According to LDA (VWN), TiAg5 (space group P4/mmm) (on the lattice of ZrAg5) has a density of states within about 0.2 eV of the Fermi level of 0.757 states/eV per atom and a largest spin moment on one atom of 0.000 μB.
According to PBEsol+U, bandylite (H4CuBO4Cl) has a largest spin moment on one atom of 0.733 μB.
At the r²SCAN+rVV10 and HSE06 level, C16H14FeN6S4 (space group #2) shows a highest polar longitudinal frequency of 3347 cm-1.
At the r2SCAN meta-GGA level, Ga9Ru5Ca2 (space group #139) shows a bulk modulus of 136 GPa.
At the HSE06 with spin–orbit coupling level, electrons in Y2AgF7 (space group R-3m) shows a Seebeck coefficient at 900 K (doping 1e+18 per cm³) of -613 μV/K, a Seebeck coefficient at 900 K (doping 1e+19 per cm³) of -415 μV/K, a Seebeck coefficient at 900 K (doping 1e+20 per cm³) of -221 μV/K and a Seebeck coefficient at 900 K (doping 1e+21 per cm³) of -54 μV/K.
At the r2SCAN meta-GGA level, CuMoTi4 (space group #123) shows a plasma frequency of 4.29 eV, a rms Fermi velocity of 2.95 ×10⁵ m/s, a resistivity times mean free path of 8.34 ×10⁻¹⁶ Ω m², a lowest plasma frequency of 2.94 eV, a highest plasma frequency of 4.82 eV and a resistivity times mean free path along best axis of 6.60 ×10⁻¹⁶ Ω m².
According to vdW-DF-C09, Ta2Ti (space group #139) has a density of states within about 0.2 eV of the Fermi level of 1.819 states/eV per atom and a mean Fermi velocity of 3.401 10⁵ m/s.
At the r²SCAN+rVV10 level, tin-119 Mössbauer spectra of Sn2Sr3As4 (space group #14) shows a mean isomer shift against CaSnO3 or SnO2 of 1.86 mm/s.
According to r2SCAN meta-GGA, Rh2CaBa3O9 (space group #164) has a Curie temperature of 256 K, a mean field temperature of 564 K, a Curie Weiss temperature of 564 K and a magnon bandwidth of 293 meV.
According to r2SCAN meta-GGA, ZnCu8Ni2 (space group #12) has a field gradient Vzz (Ni) of -0.97 ×10²¹ V/m², a field gradient's asymmetry (Ni) of 0.03, a quadrupole coupling size (Ni) of 3.79 MHz, a highest NQR line (Ni) of 1.89 MHz, a field gradient Vzz (Zn) of 1.92 ×10²¹ V/m² and a field gradient's asymmetry (Zn) of 0.01.
According to MACE-MPA-0+D3(BJ) (machine-learned potential), BiSb3P4Te4 (space group P1) has a lowest optical phonon at the zone centre (negative if imaginary) of 27.27 cm⁻¹.
At the r2SCAN meta-GGA level, CuZnS2O8 (space group #14) shows a gap slope with pressure of -6.8 meV/GPa, a computed gap slope with log volume of 0.43 eV, a computed least direct gap slope with log volume of 0.19 eV, a log moment slope with log volume of -0.03 and a hydrostatic bulk modulus of 63.9 GPa.